Simulation summary

| formula | space group | system | functional | remark | result |
|---|---|---|---|---|---|
| Sr2CaS3 | Immm | at 600 K | r2SCAN+rVV10 | - | a-axis phonon thermal conductivity κ_ph 4.6 W/m·K; LTC along the b-axis 4.5 W/m·K; κ_L along c 3.7 W/m·K |
| Ra3MnO5 | I4/mcm | - | r2SCAN+U | - | occupation n_3d per Mn atom 4.9; centroid of the occupied Mn 3d PDOS (E_VBM = 0) -4.23 eV; occupation n_2p per O atom 5.2; centroid of the occupied O 2p PDOS (E_VBM = 0) -2.80 eV |
| PtAu | R-3m | - | r²SCAN | - | 5d-projected local density of states at the Fermi level per eV per platinum atom 1.31; 5d-projected local density of states at the Fermi level per eV per gold atom 0.15 |
| InGa6Sb7 | R3m | neutral In-on-Sb antisite (site 3 of 7), 42-atom cell, from the pure elements | r2SCAN+SOC | doubtful | energy of formation 1.32 eV |
| beta-PbO | Pbcm | interstitial Li, in the growth that favours it most | r2SCAN+rVV10 with HSE06 band edges | - | formation energy in the +1 charge state with the Fermi level at the valence band maximum -0.55 eV |
| rhombohedral Au6ORb12 | R-3 | - | r²SCAN | - | 5d-projected local density of states at the Fermi level per eV per gold atom 0.008; 2p-projected local density of states at the Fermi level per eV per oxygen atom 0.23 |
| α-arsenic selenide (0 1 0) surface | - | Se termination above Se and As | r2SCAN+rVV10 | - | specific surface energy 0.18 J/m^2 |
| monoclinic As2MnPd8 | Cm | - | r²SCAN | - | bare plasma frequency ω_pl 2.77 eV; rms electron group velocity at E_F 3.42 ×10⁵ m/s; product of electrical resistivity ρ and carrier mean free path λ 23.4 ×10⁻¹⁶ Ω m²; lowest free-carrier plasma energy 2.50 eV; largest principal value of ω_p 3.03 eV; ρλ along the most favorable axis 20.4 ×10⁻¹⁶ Ω m² |
| YAl3N4 | Cm | - | r²SCAN | - | thermal expansion contribution to the band gap temperature coefficient at 300 K -0.05 meV/K; ΔE_g from zero-point lattice expansion -39 meV; thermal expansion contribution to the band gap renormalization at 300 K (including zero-point expansion) -44 meV |
| trigonal Br6CaPuTl | P-31c | - | r2SCAN+U | - | calculated E_g (direct) 1.99 eV; calculated band-gap energy (incl. SOC) 1.82 eV |
| Na5Pr4Si4O16F | I-4 | N on O's site, site 8g at 0.05 0.18 0.22, in the growth that favours it most | r2SCAN with HSE06 band edges | - | formation energy in the 0 charge state with the Fermi level at the valence band maximum 2.21 eV; formation energy in the -1 charge state with the Fermi level at the valence band maximum 4.80 eV |
| monoclinic HfO3Tl2 | P2_1/m | - | r2SCAN+rVV10 shifted to the HSE06 gap | - | refractive index along the a axis at 589 nm 2.43; refractive index n for 589 nm light polarised normal to (001) 2.95; index of refraction along b at a wavelength of 589 nm 3.35 |